DFT results

MACE-MPA-0 (machine-learned potential) gives monoclinic Cu2AgNi in P2 a cell volume V of 106.4 Å³ and a number of atoms in the cell of 8.
GFN1-xTB (tight binding) predicts that PbGe12Si3 in P3m1 has a cell volume V (Z = 1) of 396.1 Å³.
vdW-DF-cx predicts that hexagonal Ag3B in P6_322 has a cell volume V of 120.4 Å³ and a number of atoms in the cell of 8.
MACE-MPA-0 (machine-learned potential) predicts that Ga3PSb2 in F222 has a cell volume V (24 atoms) of 635.8 Å³ and a volume per atom of 26.49 Å³.
PBEsol gives trigonal Hg3MgS2O2 in P3m1 a cell volume V (8 atoms) of 158.4 Å³.
r2SCAN predicts that rhombohedral ZrPbAl2O6 in R3 has a cell volume V (hexagonal axes, 30 atoms) of 323.3 Å³ and a volume per atom of 10.78 Å³.
LDA gives Hf2Zr3MoN6 in P-62m a cell volume V (Z = 1) of 132.8 Å³.
r2SCAN predicts that orthorhombic Mo3Nb2Ti in Cmm2 has a cell volume V of 198.2 Å³, a number of formula units Z of 2 and a volume per atom of 16.52 Å³.
r²SCAN+U gives triclinic Mn4MgO8 in P-1 a cell volume V (13 atoms) of 144.2 Å³.
LDA predicts that orthorhombic Al3GaYN5 in Imm2 has a cell volume V (Z = 2) of 232.7 Å³.
optB88-vdW gives 1T-TaS2 a cell volume V of 58.32 Å³ and a number of atoms in the cell of 3.
r2SCAN gives cubic Sn2Mg6N in Fm-3m a cell volume V (Z = 4) of 686.2 Å³ and a volume per atom of 19.06 Å³.
r2SCAN gives monoclinic WNaO3 in C2/m a cell volume V of 944.8 Å³, a number of atoms in the cell of 80 and a volume per atom of 11.81 Å³.
BEEF-vdW predicts that monoclinic PtSnTiHfSe8 in P2/m (remark: doubtful: it relaxed to a cell whose proportions differ from the given one's by over 8%) has a cell volume V of 321.3 Å³ and a number of formula units Z of 1.
r²SCAN+rVV10 predicts that tetragonal AlMg in P4/mmm has a cell volume V of 37.56 Å³ and a number of atoms in the cell of 2.
r2SCAN predicts that tetragonal AgZrHf2N in P4/mmm has a cell volume V of 86.62 Å³ and a number of atoms in the cell of 5.
SOGGA predicts that rhombohedral Zn5Mg2Te7 in R3m has a cell volume V (hexagonal axes) of 1221 Å³ and a number of formula units Z of 3.
MACE-MPA-0 (machine-learned potential) gives rhombohedral AlCo in R-3m a cell volume V (hexagonal axes, Z = 3) of 73.17 Å³ and a volume per atom of 12.20 Å³.
SevenNet-l3i5 (machine-learned potential) gives tetragonal In6AuCuPd8 in I4/mmm a cell volume V (Z = 2) of 556.0 Å³.
HSEsol predicts that tetragonal ZrHf3CN2 in I4mm has a cell volume V of 187.6 Å³ and a number of formula units Z of 2.
r2SCAN predicts that orthorhombic TaInF3 in Cmcm has a cell volume V (Z = 4) of 363.4 Å³.
LDA gives B2 AuLu in Pm-3m a cell volume V of 40.83 Å³ and a number of atoms in the cell of 2.
LDA gives rock-salt ScP in Fm-3m a cell volume V of 141.3 Å³ and a number of formula units Z of 4.
r²SCAN-L predicts that Mg3In in P63/mmc has a cell volume V (8 atoms) of 175.1 Å³.
r2SCAN predicts that TiMo2 in Cmmm has a cell volume V (Z = 4) of 187.7 Å³.
PBEsol predicts that tetragonal Pb2CSn in P-4m2 has a cell volume V (Z = 1) of 105.0 Å³.
r²SCAN+rVV10 predicts that Ti2SnSe6 in P-31m has a cell volume V (9 atoms) of 213.5 Å³.
r2SCAN gives Pm3Ag2 in P4/mmm a cell volume V (10 atoms) of 273.9 Å³.
r2SCAN gives orthorhombic Pb2SrBa2O7 in Pca2_1 a cell volume V of 792.0 Å³, a number of formula units Z of 4 and a volume per atom of 16.50 Å³.
SevenNet-0 (machine-learned potential) predicts that orthorhombic Ti2PbBaO6 in Pmm2 (remark: doubtful: it relaxed to a cell whose proportions differ from the given one's by over 8%) has a cell volume V of 141.3 Å³ and a number of formula units Z of 1.
r²SCAN+rVV10 predicts that K2CdSiSe4 in Pca21 has a cell volume V (Z = 8) of 1837 Å³.
rVV10 predicts that tetragonal MnScAsO in P4/nmm has a cell volume V of 116.5 Å³ and a number of atoms in the cell of 8.